Computed values

Crystal & Symmetry & Method & Result \\
\hline
Gd2YMg3RhIr2 & Amm2 & r2SCAN & conventional cell volume (18 atoms) 371.5 Å³ \\
Sc6As2S & C2/m & r2SCAN+rVV10 & conventional cell volume (Z = 2) 362.3 Å³ \\
Th3Rh & Cmcm & r2SCAN & conventional cell volume 448.3 Å³; number of atoms in the cell 16 \\
Cd2Ge2As3P & C2 & LDA & conventional cell volume 380.5 Å³; number of formula units Z 2 \\
Pt5Zn & Cmmm & PBEsol & conventional cell volume (12 atoms) 176.4 Å³ \\
ScMoB4 & Pbam & r2SCAN+rVV10 & conventional cell volume 235.7 Å³; number of atoms in the cell 24 \\
Cs2SnPbBr6 & P4/mmm & r2SCAN & conventional cell volume 407.3 Å³; number of formula units Z 1 \\
PdGeSi & I4mm & PBEsol & conventional cell volume (6 atoms) 92.77 Å³ \\
Ru2PtGa4 & I4/mmm & r2SCAN+SOC & conventional cell volume 212.7 Å³; number of formula units Z 2 \\
NaYMo2O8 & I-4 & HSE06 & conventional cell volume 305.0 Å³; number of atoms in the cell 24 \\
ScAlB2N4 & Pm & AM05 & conventional cell volume (8 atoms) 70.54 Å³ \\
YIn5AlN7 & R3m & PET-OMAD-S (machine-learned potential) & conventional cell volume (hexagonal axes, 42 atoms) 512.8 Å³ \\
Ga2AlP2Sb & Imm2 & r2SCAN & conventional cell volume (Z = 2) 275.4 Å³ \\
B2 MgAg & Pm-3m & LAK & conventional cell volume (Z = 1) 38.21 Å³ \\
SiGe9 & I-4m2 & GFN1-xTB (tight binding) & conventional cell volume 482.4 Å³; number of formula units Z 2 \\
Ti3Cu2NiGa2Al & Amm2 & PBEsol & conventional cell volume (Z = 2) 250.0 Å³; volume per atom 13.89 Å³ \\
La4ZnCd2HgSi4 & C2 & PET-OMAD-S (machine-learned potential) & conventional cell volume 562.1 Å³; number of atoms in the cell 24 \\
ScTe & P4/nmm & r2SCAN+rVV10 & conventional cell volume (4 atoms) 100.3 Å³ \\
TiSiC2 & R3m & PBE & conventional cell volume (hexagonal axes) 142.6 Å³; number of atoms in the cell 12; volume per atom 11.89 Å³ \\
Mn4NiAuN2 & P-6m2 & SevenNet-0 (machine-learned potential) & conventional cell volume 92.66 Å³; number of atoms in the cell 8 \\
Ag5Pt4Ni & Pmmm & EAM (force field) & conventional cell volume 151.1 Å³; number of formula units Z 1; volume per atom 15.11 Å³ \\
Ta5BAs3 & P63/mcm & PBE & conventional cell volume (Z = 2) 281.0 Å³ \\
Fe4NiAl3 & Cmmm & PET-OMat-S (machine-learned potential) & conventional cell volume (Z = 2) 185.9 Å³ \\
SnSi2O6 & C222 & rigid-ion Morse (force field) & conventional cell volume (Z = 2) 302.6 Å³; volume per atom 16.81 Å³ \\